Sn₃SSe₅ [P31m]; r2SCAN+rVV10; conventional cell volume (Z = 1) 232.2 Å³
AlZrZn₂ [P4/mmm]; r2SCAN; cell volume V 66.16 Å³; number of formula units Z 1; volume per atom 16.54 Å³
BeB₂C₂ [Pbcn]; r2SCAN; cell volume (Z = 4) 167.6 Å³
Y₄C₇ [P2₁/c]; r2SCAN; unit cell volume 318.8 Å³; number of atoms in the cell 22
Cu₄Zn₂SiGeS₈ [C2]; MACE-MPA-0 (machine-learned potential); volume of the conventional unit cell 601.2 Å³; number of formula units Z 2; volume per atom 18.79 Å³
Y₂MnPt₃Si₄ [P4̄m2]; SG4; conventional cell volume 163.7 Å³; number of formula units Z 1
CaNH (calcium imide) [I4mm]; r2SCAN; cell volume V (Z = 2) 70.20 Å³; volume per atom 11.70 Å³
GeOsS [Pmn2₁]; r2SCAN+rVV10; unit-cell volume 95.52 Å³; number of formula units Z 2
BN (boron nitride) [Fmm2]; GFN1-xTB (tight binding); volume of the conventional unit cell 74.28 Å³; number of formula units Z 4
Fe₃Pt₄ [R3]; r2SCAN; cell volume (hexagonal axes, 21 atoms) 298.6 Å³
Sc₄PtAg₃ [P4/mmm]; r2SCAN; unit cell volume (8 atoms) 154.5 Å³
BeAg₂GeS₄ [I4̄2m]; r2SCAN; unit-cell volume 315.6 Å³; number of atoms in the cell 16
LuBi₃O₆ [P1̄]; r2SCAN+U; unit cell volume 690.8 Å³; number of formula units Z 4
KMg₄Sb₃ [R3̄m]; r2SCAN+D4; unit cell volume (hexagonal axes) 722.2 Å³; number of formula units Z 3
Tl3InTeSe3 [Cm]; r2SCAN+rVV10; unit cell volume (16 atoms) 470.6 Å³
Li₂SrMgCl₆ [R3]; r2SCAN; unit-cell volume (hexagonal axes) 682.5 Å³; number of atoms in the cell 30; volume per atom 22.75 Å³